| Compound | Space group | Case | measured | Method | Remark | Result |
|---|---|---|---|---|---|---|
| melt-quenched amorphous Si0.418C0.582:H (9 at.% H, mass density 2.538 g cm⁻³) | - | - | - | r²SCAN+rVV10 | a learned potential made the glass | Cahill-Pohl minimum thermal conductivity at 300 K 1.6 W/(m K); Cahill-Pohl minimum thermal conductivity at high temperature 2.5 W/(m K); longitudinal speed of sound 10.1 km/s; transverse speed of sound 6.27 km/s |
| dhcp Co | P63/mmc | spins alternating (11-20) planes | Co (hexagonal, P63/mmc): density = 8.9 g/cm³ (298 K) | PBEsol | - | density 9.937 g/cm³; mean distance to the nearest neighbour 2.404 Å |
| tetragonal BeCu2SiS4 | I-42m | - | - | r2SCAN | - | vibrational free energy (50 K) 52 meV/atom; vibrational free energy (100 K) 50 meV/atom; vibrational free energy (200 K) 37 meV/atom; vibrational free energy (298 K) 17 meV/atom; vibrational free energy (600 K) -86 meV/atom; vibrational free energy (1000 K) -279 meV/atom |
| trigonal CdTmCsBr6 | P312 | - | - | r²SCAN+rVV10 shifted to the HSE06 gap | - | refractive index at 589 nm (across c) 1.79; refractive index at 589 nm (along c) 1.78 |
| La2SbO | P4/nmm | - | - | r²SCAN+rVV10 | - | mean Bader charge (La) 1.61 e; mean Bader charge (Sb) -1.80 e; mean Bader charge (O) -1.41 e |
| monoclinic AlInAu6Sr2 | C2/m | - | - | r2SCAN | - | nearest neighbours (Au–Al) 2.55 Å; nearest neighbours (Au–In) 2.76 Å; nearest neighbours (Sr–Au) 3.27 Å |
| La2Zn3AlGe4 | P-4m2 | - | - | r2SCAN | - | bulk modulus 75 GPa |
| LaRu3B2 | P6/mmm | (10-10) surface, ending in LaRu over B | - | r2SCAN | - | work function 3.60 eV |
| monoclinic Mo5Sc | C2/m | under biaxial strain of -0.75% in the (001) plane | - | SevenNet-0 (machine-learned potential) | - | lowest optical phonon at the zone centre (negative if imaginary) 62.84 cm⁻¹ |
| cubic CuPdPtMn | F-43m | - | - | AM05 | not the ground state | density of states within about 0.2 eV of the Fermi level 0.355 states/eV per atom; mean Fermi velocity 4.704 10⁵ m/s; spin polarisation near the Fermi level 33.65 %; largest spin moment on one atom 3.698 μB |
| orthorhombic WSrON2 | Pca2_1 | - | - | r²SCAN shifted to the HSE06 gap | - | refractive index at long wavelengths 2.72; electronic permittivity 7.42; refractive index at 589 nm 3.08; birefringence at long wavelengths 0.178; birefringence at 589 nm 0.636; onset of direct absorption at 1 per μm 2.30 eV |
| Ca5Al2Bi6 | Pbam | (010) surface, ending in Ca over Bi | - | r²SCAN+rVV10 | - | work function 2.50 eV |